Simulation summary

- As2H4NO7Sc (P21/c, #14), point defect F(O), position 4e, fractional coordinates 0.15, 0.6, 0.02, with the crystal's decomposition phases as atomic reservoirs: r²SCAN with HSE06 band edges (remark: The perfect crystal gains by a distortion that a defect or a carrier set off in another calculation, so it is probably unstable at 0 K, and these numbers are for the undistorted form) formation energy for E_F in the middle of the band gap 1.09 eV
- indium gallium zinc oxide (ZnInGaO4) (Imma, #74): HSE06 calculated energy gap 3.4 eV; vs experiment: ZnInGaO4 (R-3m): band gap 3.5 eV (single crystal)
- zinc beryllium selenide (ZnBeSe2) (R3m, #160): r²SCAN+rVV10 bulk modulus 73 GPa
- Heusler AlNbNi2: r²SCAN+D3 E_f -0.5 eV per atom
- hexagonal Pd2Si(10-10) on tetragonal ThSiO4(100): r²SCAN+rVV10 shortest nearest-neighbour distance across the interface 1.74 Å, interfacial dipole energy 1.25 eV
- La6NP2 (P21/c, #14): r²SCAN+rVV10 shortest La–N bond length 2.53 Å, shortest La–P bond length 3.01 Å
- FGdMoO4 (P21/c, #14), T/K = 300: r²SCAN size of cubic forces relative to harmonic forces in per cent for classical thermal motion 14, % of heat-carrying phonon scattering from 4ph processes 21, coherence contribution to lattice thermal conductivity in percent 17
- Ca4O5S3Sn2 (Pm, #6), (001) biaxial strain, ε = +1%: WC conduction-band effective mass 0.31 mₑ
- iron platinum (FePt) (I41/amd, #141): r²SCAN density of states at the Fermi level with spin-orbit coupling 0.72 per eV per atom, SOC-corrected cohesive energy 5.14 eV per atom
- sodium thallium telluride (NaTl3Te2) (C2/m, #12): r²SCAN+rVV10 calculated density 6.82 g/cc, energy above the lowest-energy combination of other phases 68 meV atom⁻¹, cohesive energy E_c 2.66 eV per atom
- yttrium scandium nitride (YScN2) (R-3m, #166): r²SCAN + SOC (remark: The undoped crystal's own electrons and holes change the coefficient by 10 μV/K or more up to 10¹⁹ per cm³ at 600 K and up to 10¹⁹ at 900 K, and the second set's often at heavier doping and lower temperature too. Those values, of which some even have their sign reversed, hang on the gap, and on giving electrons and holes the same relaxation time. r2SCAN usually makes a gap too narrow. HSE06 gives these bands a gap of 0.94 eV) n_i(300 K) 5.9e+15 per cm³, n_i(600 K) 9.8e+17 per cm³, n_i(900 K) 7.3e+18 per cm³
- Ag(110) contact to 1L-PdSe2: r²SCAN+rVV10 with HSE06 band edges (remark: the sheet didn't stay whole; this method failed a lab check: a barrier's change between two contacts, against spectra) n-SBH 0.73 eV, p-SBH 1.515 eV
- CsNiScS3 (P21/m): r²SCAN+rVV10 average Cs Bader charge 0.81 e, average Ni Bader charge 0.63 e, average Sc Bader charge 1.86 e, average S Bader charge -1.10 e
- NNbO3Sr2 (Cmcm, #63): r²SCAN shifted to the HSE06 gap calculated absorption onset relative to the band gap 0.01 eV, direct-transition absorption onset at α = 10 × 10⁴ cm⁻¹ 3.61 eV, direct contribution to the absorption coefficient at 589 nm 4.3 per μm, photovoltaic efficiency limit of a 0.5 μm film from direct optical transitions 31.4 %
- Ba5N6Si2 (P212121, #19), point defect V(Si), Wyckoff site 4a, x = 0.19, y = 0.38, z = 0.15: r²SCAN with HSE06 band edges (4+/2+) transition level above the valence band 0.45 eV, (4+/2+) transition level below the conduction band 2.02 eV
- AsN2Na(1 1 1) (I-42d, #122): r²SCAN (remark: may be polar) specific surface energy 1.4 J m-2
- Ni5Pt7 (P-1): r²SCAN DOS at the Fermi level 0.95 per eV per atom
- Al3As2CuSe2 (P-4m2, #115): r²SCAN ratio of bulk modulus to shear modulus 2.00, longitudinal wave speed c_L 5.40 km s⁻¹, speed of sound (transverse waves) 2.96 km s⁻¹, average sound velocity 3.30 km s⁻¹, Debye temperature 349 K, minimum lattice thermal conductivity 0.80 W/(m K)
- CdAgZn (P-6m2): PBEsol elastic modulus C13 49.68 GPa, elastic modulus C33 153.8 GPa, elastic modulus C44 16.83 GPa, Hill-averaged Poisson ratio 0.358, longitudinal wave speed c_L in a polycrystal 3.766 km s⁻¹, transverse sound velocity v_t of the polycrystalline aggregate 1.773 km s⁻¹
- yttrium aluminum boride (YAlB4) (Cmmm, #65): r²SCAN volume-normalized absorption cross section of a small nanosphere in water (400–700 nm) 17 μm²/μm³, volume-normalized absorption cross section of a small nanosphere in water (700–1350 nm) 5.9 μm²/μm³
- NaV6O11 (Cmc21): r²SCAN+U d(log moment)/d(log volume) 0.26, bulk modulus B 174 GPa
- ZrSi2 (Cmcm): r²SCAN mean density of states in a window of roughly ±0.2 eV centred on E_F 0.233 states/eV per atom
- t-selenium: r²SCAN+rVV10 and r²SCAN longitudinal e_max 0.51 C m⁻², largest longitudinal piezoelectric modulus d 63.6 pC/N, max. piezo charge constant d (shear mode) 131 pC/N, hydrostatic piezoelectric strain coefficient (magnitude) 0.0 pC/N, maximum longitudinal piezoelectric voltage coefficient g_33* 423 mV m/N, largest electromechanical coupling k_t² 11.7 %
- columbite-type magnesium metavanadate, point defect Mg(V): r²SCAN with HSE06 band edges number of unpaired spins in charge state 0 1, number of unpaired spins in charge state -1 0.00, number of unpaired spins in charge state -2 1, number of unpaired spins in charge state -3 0.00
- lithium niobium oxide (Li2NbO3) (C2/m, #12): r²SCAN (remark: without LO-TO splitting) maximum zone-center phonon frequency (no LO-TO splitting) 685 cm^-1
- Ti-Rh-Al compound TiRh2Al5 (Cm, #8): r²SCAN calculated energy gap 0.0 eV
- Mg-Nb-Fe-Co compound MgNbFeCo (P4/nmm, #129), superlattice with 1/1 periodicity: LDA volume 13 A^3/atom
- amorphous Hf0.9Dy0.1O1.95 on 4H-SiC: r²SCAN with hybrid band edges (remark: a learned potential made the glass; this method failed a lab check: barrier for electrons; 4f levels left out) conduction band offset (Hf0.9Dy0.1O1.95 minus 4H-SiC) 0.752 eV
- K2Hg2SbAs (P3m1): r²SCAN+rVV10 density of states at the Fermi level with spin-orbit coupling 0.11 per eV per atom
- cesium rubidium vanadium selenide (CsRbVSe3) (C2/m, #12): r²SCAN+rVV10 unsigned quadrupole coupling constant (QCC) of Rb 6.77 MHz, highest pure quadrupole resonance frequency of rubidium 3.74 MHz, main component V_zz of the EFG tensor at V 5.30 ×10²¹ V/m², quadrupole asymmetry parameter for vanadium 0.65, unsigned quadrupole coupling constant (QCC) of V 6.67 MHz, highest pure quadrupole resonance frequency of vanadium 1.36 MHz
- nickel molybdenum oxide (Ni2MoO6) (Pbcn, #60): r²SCAN+U E_f -1.3 eV per atom
- K4MnMo3O12 (P-1): r²SCAN+U C45 0.4 GPa, C46 -0.8 GPa, C56 1.1 GPa